{"compound": "lithium strontium phosphide LiSrP", "space_group": "P63/mmc, no. 194", "system": "neutral P_i, 24-atom cell, from the pure elements", "method": "DFT (LDA)", "remark": "doubtful: it includes the strain energy of another functional's geometry", "defect formation energy [eV]": 0.9}
{"compound": "LaPdCu4", "space_group": "F-43m", "method": "DFT-r2SCAN", "wavelength (dip in reflectance) [nm]": 660, "reflectance (dip in reflectance) [%]": 48}
{"compound": "ordered Ga0.25Al0.75N", "space_group": "R-3m, no. 166", "system": "+1.5% uniaxial strain along [1-100], other dimensions held", "method": "DFT-r2SCAN", "energy relative to the unstrained cell [meV/atom]": 3.481, "uniaxial stress, positive in tension [GPa]": 8.912}
{"compound": "CsH2As", "space_group": "C2, no. 5", "method": "DFT-PBEsol", "transverse speed of sound in a polycrystal [km/s]": 1.460, "elastic Debye temperature [K]": 171.4}